Computed values

When Fm-3m Co(111) on I4/mcm CuAl2(110) is calculated with r2SCAN+rVV10, the ideal work of separation is 3.76 J/m2, the closest atomic contact across the interface is 2.42 angstrom and the work function of the film minus that of the substrate is 0.79 eV.
We ran r2SCAN+rVV10 on a film of W2B(211) (I4/mcm) on TiAlN2(001) (P4/mmm) [rock salt (100)] and found that its ideal work of separation is 3.28 J/m2, its closest atomic contact across the interface is 2.16 angstrom and its work function of the film minus that of the substrate is 3.21 eV.
When a film of WC(10-10) (P-6m2) on BaSnO3(100) (Pm-3m) is calculated with r2SCAN+rVV10 (remark: this method failed a lab check: work of separation), the ideal work of separation is 1.97 J/m2.
We ran r2SCAN+rVV10 on F-43m NbFeSb(110) on P-3m1 SrMg2Bi2(0001) and found that its ideal work of separation is 1.50 J/m2, its closest atomic contact across the interface is 2.53 angstrom and its interfacial dipole shift is 0.684 eV.
When a film of MgGeN2(010) (Pna21) on AlGa3N4(010) (Cm) [wurtzite (11-20)] is calculated with r2SCAN+rVV10, the ideal work of separation is 4.23 J/m2, the closest atomic contact across the interface is 1.89 angstrom and the interfacial dipole shift is -0.65 eV.
We ran r2SCAN+rVV10 on a film of MgCl2(0001) (P-3m1) on ZnTe(100) (F-43m), coincidence cell 2 and found that its ideal work of separation is 0.178 J/m2, its closest atomic contact across the interface is 3.31 angstrom and its interfacial dipole shift is -0.215 eV.
We ran r2SCAN+rVV10 on a film of BeS(111)B (F-43m) on Y2SiO5(10-1) (C2/c) and found that its ideal work of separation is 1.73 J/m2, its closest atomic contact across the interface is 1.54 angstrom and its interfacial dipole shift is 2.72 eV.
We ran r2SCAN+rVV10 on a film of AlAs(110) (F-43m) on KAuO2(010) (Pmmm) and found that its ideal work of separation is 0.24 J/m2, its closest atomic contact across the interface is 3.28 angstrom and its interfacial dipole shift is 1.20 eV.
When a film of SiB3(110) (Imma) on Sb2Se3(100) (Pnma) is calculated with r2SCAN+rVV10, the ideal work of separation is 1.42 J/m2, the closest atomic contact across the interface is 2.01 angstrom and the interfacial dipole shift is -0.453 eV.
When Fm-3m RbCl(100) on Fm-3m LiH(100) is calculated with r2SCAN+rVV10, the ideal work of separation is 0.229 J/m2, the closest atomic contact across the interface is 2.58 angstrom and the interfacial dipole shift is -0.309 eV.
When F-43m CuBr(110) on I-42d CuAlSe2(110) is calculated with r2SCAN+rVV10, the work of separation W_sep is 0.72 J/m2, the minimum atom–atom separation across the interface is 2.30 angstrom and the potential step due to the interface dipole is -0.14 eV.
When a film of Cu(111) (Fm-3m) on Ca(111) (Fm-3m) is calculated with r2SCAN+rVV10, the ideal work of separation is 2.25 J/m2, the closest atomic contact across the interface is 2.72 angstrom and the work function of the film minus that of the substrate is 1.71 eV.
When Pt2Si(100) with an Al3Sc(111) overlayer is calculated with r2SCAN+rVV10 (remark: this method failed its lab check), the ideal work of separation is 3.15 J/m2, the min(W_sep, 2γ_metal) is 3.00 J/m2 and the θ_c is 0 degrees.
We ran r2SCAN+rVV10 on a film of Ti(0001) (P63/mmc) on InGaSb2(100) (P-4m2) [zincblende (110)] (remark: this method failed a lab check: work of separation) and found that its ideal work of separation is 2.47 J/m2.
We ran r2SCAN+rVV10 on a film of ZrO2(100) (Pca21) on LuNbO4(010) (C2/c) and found that its ideal work of separation is 2.33 J/m2, its closest atomic contact across the interface is 2.25 angstrom and its interfacial dipole shift is 0.39 eV.
We ran r2SCAN+rVV10 on Fd-3m Si(100) on P63mc MgTe(11-20) and found that its ideal work of separation is 1.24 J/m2, its closest atomic contact across the interface is 2.58 angstrom and its interfacial dipole shift is 0.53 eV.
We ran r2SCAN+rVV10 on Ta2O5(111) with a TiAl(101) overlayer (remark: this method failed its lab check) and found that its ideal work of separation is 1.68 J/m2, its min(W_sep, 2γ_metal) is 1.68 J/m2 and its θ_c is 100 degrees.
When a film of InGaAs2(001) (P-4m2) [zincblende (100)] on Cu2ZnSiTe4(001) (I-42m) is calculated with r2SCAN+rVV10, the ideal work of separation is 1.25 J/m2, the closest atomic contact across the interface is 2.35 angstrom and the interfacial dipole shift is 0.53 eV.
When Fm-3m LaBi(100) on I213 Hg3S2Cl2(100) is calculated with r2SCAN+rVV10 (remark: this method failed a lab check: work of separation), the ideal work of separation is 1.26 J/m2.
We ran r2SCAN+rVV10 on a film of Y5Ge3(0001) (P63/mcm) on Ti2O3(0001) (R-3c) and found that its ideal work of separation is 2.77 J/m2, its closest atomic contact across the interface is 2.31 angstrom and its work function of the film minus that of the substrate is -1.15 eV.
When Fddd Sc2Te3(001) on Pmn21 Ag3PS4(100) is calculated with r2SCAN+rVV10, the ideal work of separation is 0.542 J/m2, the closest atomic contact across the interface is 2.63 angstrom and the interfacial dipole shift is 0.878 eV.
When a film of IrGe4(0001) (P3121) on RuAl(110) (Pm-3m) is calculated with r2SCAN+rVV10, the ideal work of separation is 3.21 J/m2, the closest atomic contact across the interface is 2.36 angstrom and the work function of the film minus that of the substrate is -0.21 eV.
We ran r2SCAN+rVV10 on BaO-terminated BaTiO3(001) with a Cr(110) overlayer (remark: the interface didn't stay intact; this method failed a lab check: a work of adhesion's change between two substrates) and found that its ideal work of separation is 0.98 J/m2, its min(W_sep, 2γ_metal) is 0.98 J/m2 and its θ_c is 134 degrees.
We ran r2SCAN+rVV10 on a film of NaBiO3(0001) (R-3) on Nb2O5(100) (C2/c) and found that its ideal work of separation is 0.472 J/m2, its closest atomic contact across the interface is 2.23 angstrom and its interfacial dipole shift is -1.58 eV.
We ran r2SCAN+rVV10 on a film of InSe(0001) (R3m) on Na2S(111) (Fm-3m) and found that its ideal work of separation is 0.219 J/m2, its closest atomic contact across the interface is 3.14 angstrom and its interfacial dipole shift is 0.428 eV.
We ran r2SCAN+rVV10 on Zn(0001) on HfO2(210) (polar orthorhombic hafnia structure) (remark: this method failed a lab check: a work of adhesion's change between two substrates) and found that its ideal work of separation is 0.780 J/m2, its min(W_sep, 2γ_metal) is 0.781 J/m2 and its θ_c is 69.3 degrees.
We ran r2SCAN+rVV10 on a film of BaNiO3(10-10) (P63/mmc) on Mg2PN3(100) (Cmc21) and found that its ideal work of separation is 1.05 J/m2, its closest atomic contact across the interface is 2.06 angstrom and its interfacial dipole shift is -1.26 eV.
When a film of BP(110) (F-43m) on MgF2(110) (P42/mnm) is calculated with r2SCAN+rVV10, the ideal work of separation is 0.199 J/m2, the closest atomic contact across the interface is 1.58 angstrom and the interfacial dipole shift is 0.833 eV.
We ran r2SCAN+rVV10 on a film of LaBi(100) (Fm-3m) on Y2GeO5(10-1) (C2/c) (remark: this method failed a lab check: work of separation) and found that its ideal work of separation is 1.27 J/m2.
We ran r2SCAN+rVV10 on a film of Si3N4(11-20) (P63/m) on TiPtGe(110) (F-43m) and found that its ideal work of separation is 2.39 J/m2, its closest atomic contact across the interface is 2.00 angstrom and its interfacial dipole shift is 2.83 eV.
We ran r2SCAN+rVV10 on a film of LiBr(100) (Fm-3m) on Ba3TiS5(001) (I4/mcm) and found that its ideal work of separation is 0.42 J/m2, its closest atomic contact across the interface is 2.24 angstrom and its interfacial dipole shift is 0.34 eV.
When W(110) on MgTiO3(0001) (ilmenite structure) is calculated with r2SCAN+rVV10 (remark: this method failed a lab check: a work of adhesion's change between two substrates), the ideal work of separation is 1.53 J/m2, the min(W_sep, 2γ_metal) is 1.53 J/m2 and the θ_c is 128 degrees.